Calculated properties

Within r2SCAN+rVV10, a Mo (110)/TaN-terminated Ta2N (10−11) stack is found to have a work of separation W_sep of 3.71 J/m², a work of adhesion (limited to the metal's work of cohesion) of 3.71 J/m², a wetting angle of 84 ° and a film–substrate separation of 1.67 Å. SrMg3Ag2 (P6/mmm) was studied in r²SCAN, where its lightness in the CIE L*a*b* color space equals 91, its a* equals -1, its b* (CIELAB color) equals 2 and its C* equals 2. PaRuZn2 (P21/m) was studied in r²SCAN, where its Drude plasma frequency equals 2.66 eV, its rms band velocity at the Fermi level equals 3.38 ×10⁵ m/s, its ρλ equals 25.1 ×10⁻¹⁶ Ω m², its lowest plasma frequency ωp equals 2.11 eV, its largest intraband plasma frequency equals 3.25 eV and its ρλ along the most favorable axis equals 18.6 ×10⁻¹⁶ Ω m². Within r2SCAN+U, NpBr3 (P63/m) is found to have a Np atomic magnetic moment μ(Np) of 3.84 μ_B. Within r2SCAN+rVV10, Y3Al5O12 (110)/cubic CdS (110) is found to have a minimum interfacial distance of 2.09 Å. ScNi5Al2 (I4/mmm) was studied in r²SCAN, where its lightness in the CIE L*a*b* color space equals 81, its a* equals -2, its b* (CIELAB color) equals 5 and its C* equals 5. Sc2GaSb (Cmcm) was studied in PBEsol, where its lowest Γ-point phonon frequency excluding acoustic modes (imaginary reported as negative) equals 49.61 cm-1. TaBr2F2 (Immm) was studied in r2SCAN+rVV10, where its stiffness coefficient c44 equals 12.1 GPa, its stiffness coefficient c55 equals 10.2 GPa and its stiffness coefficient c66 equals 10.4 GPa. bcc W (110)/BP (110) was studied in r2SCAN+rVV10 (remark: this method failed a lab check: work of separation), where its work of separation W_sep equals 3.89 J/m². Rh2As (P4/nmm) was studied in r²SCAN, where its theoretical density equals 10.47 g cm⁻³, its E_coh equals 4.95 eV/atom and its DOS at EF equals 0.661 per eV per atom. TlMnAlF6 (Imma) was studied in r2SCAN+U, where its magnetization M equals 0.00 μB per atom. Within r2SCAN+rVV10, P21/m HfSe3(001) on Fm-3m PoO2(110) is found to have a work of separation W_sep of 0.35 J/m², a minimum interfacial distance of 3.45 Å and an interface dipole of -0.04 eV. Within r²SCAN, Cd7O3Te4 (R3m) is found to have a theoretical density of 6.125 g cm⁻³, a mean NN distance of 2.458 Å, a cell length a of 4.153 Å, a cell length c of 73.27 Å and a mean O-site bond distance (CN = 4) of 2.365 Å. B2 muriate of potash (Pm-3m) was studied in r2SCAN+rVV10, where its shear modulus of elasticity equals 14.7 GPa, its modulus of elasticity equals 36.9 GPa, its Poisson's coefficient ν equals 0.26, its theoretical density equals 2.38 g cm⁻³, its bulk modulus B equals 25.3 GPa and its universal anisotropy equals 0.95. When KCl (Pm-3m) is measured, the bulk modulus is 22.2 GPa (CsCl structure, high-pressure phase, equation-of-state fit extrapolated to zero pressure, high-pressure X-ray diffraction). When KCl (Fm-3m) is measured, the shear modulus is 10 GPa and the Young's modulus is 24 GPa (298 K, forged single crystal). When KCl (rock salt, Fm-3m) is measured, the Poisson's ratio is 0.273 (single crystal, 298 K, Hill average of single-crystal elastic constants, ultrasonic pulse). When KCl (sylvine, cubic, Fm-3m) is measured, the density is 1.99 g/cm³. Within r2SCAN+rVV10, CeO2 (111)/SnS2 (0001) is found to have a work of separation W_sep of 0.43 J/m², a minimum interfacial distance of 3.28 Å and an interface dipole of 0.33 eV. Sc3Mn2Zn (P4/mmm) was studied in HSE06, where its mean density of states in a window of roughly ±0.2 eV centred on EF equals 0.626 states/eV per atom, its spin polarization around the Fermi energy equals -13.18 % and its largest local spin magnetic moment μ_spin equals 4.399 μ_B. Within r2SCAN+rVV10, amorphous Hf0.3Zr0.25Ti0.23Al0.22O1.89 (remark: a learned potential made the glass) is found to have a Cahill-Pohl minimum thermal conductivity at room temperature of 1.1 W/mK, a high-temperature amorphous limit of thermal conductivity (Cahill–Pohl) of 1.2 W/mK, a longitudinal sound velocity vl of 5.63 km/s and a shear sound velocity of 2.91 km/s. Within HSE06 with spin–orbit coupling, holes in BiAsTe3 (P21/m) is found to have a S at carrier concentration 1e+18 cm⁻³ and T = 600 K of -21 uV/K, a S at carrier concentration 1e+19 cm⁻³ and T = 600 K of 349 uV/K, a S at carrier concentration 1e+20 cm⁻³ and T = 600 K of 276 uV/K and a S at carrier concentration 1e+21 cm⁻³ and T = 600 K of 101 uV/K. Rb2CuBr2Cl2 (Cmce) was studied in r2SCAN+rVV10, where its electron effective mass along [010] equals 3.3 mₑ and its electron effective mass along c equals 3.3 mₑ. Within r2SCAN+D3(BJ)-ATM, ordered NaLaSe1.5S0.5 (Cm) is found to have a mean high-frequency relative permittivity of 5.172 and an isotropically averaged refractive index n(λ → ∞) of 2.274. Within GFN1-xTB (tight binding), MnP-type nickel monosilicide (Pnma) (remark: doubtful: it relaxed to a cell whose proportions differ from the given one's by over 8%) is found to have a lowest Γ-point phonon frequency excluding acoustic modes (imaginary reported as negative) of 72.95 cm-1. CuMn5(PO4)6 (P1) was studied in r2SCAN+U, where its 3d-projected electron count per Cu site in the occupied bands equals 9.1, its occupied Cu 3d band center relative to the valence band maximum equals -3.28 eV, its 3d-projected electron count per Mn site in the occupied bands equals 4.9, its occupied Mn 3d band center relative to the valence band maximum equals -3.86 eV, its 3p-projected electron count per P site in the occupied bands equals 1.0 and its occupied P 3p band center relative to the valence band maximum equals -5.89 eV. KGeON (Pca21) was studied in DD-RSH-CAM with spin-orbit coupling, where its calculated DD-RSH-CAM minimum direct gap minus fundamental gap equals 0.01 eV. Zr6ZnSn2 (P-62m) was studied in r²SCAN, where its density of states at the Fermi energy equals 0.93 per eV per atom. Within r2SCAN+U, Sr2Mn2SnO8 (C2/m) (absolute temperature 600 K) is found to have a cubic anharmonic force as a percentage of the harmonic force at classical thermal displacements of 20, a 4ph percentage of the scattering rate of heat-carrying modes of 5 and a wave-like tunneling share of κL in percent of 8. 1L-PdSe2/1L-PtS2 was studied in r2SCAN+rVV10 with HSE06 band edges (remark: this method failed a lab check: barrier for holes), where its valence-band offset (bottom layer minus the top layer) equals -0.820 eV. C10H14Cu2N4O8 (P-1) was studied in r2SCAN+rVV10, where its valence band edge splitting ΔEv between spin channels equals 0.12 eV and its energy of the other spin channel's band edge above the conduction band minimum equals 0.09 eV. A nanosheet of Sn3CuO4 (Amm2) (2 layers thick) was studied in MS-PBEl, where its calculated band gap equals 0.00 eV. Fm-3m MgO(100) on I-42d CuAlTe2(001) was studied in r2SCAN+rVV10, where its minimum interfacial distance equals 3.10 Å and its interface dipole equals -0.230 eV. Within r2SCAN+U, CaLaCrTiO6 (Pc) is found to have a shear modulus of elasticity of 103 GPa and a modulus of elasticity of 262 GPa. Within LDA, Na2SrAsF (P4/mmm) is found to have a lowest Γ-point phonon frequency excluding acoustic modes (imaginary reported as negative) of 59.64 cm-1. Within r2SCAN+rVV10, TiH2 (101)/BaO (100) is found to have a minimum interfacial distance of 1.87 Å and an interface dipole of 3.11 eV.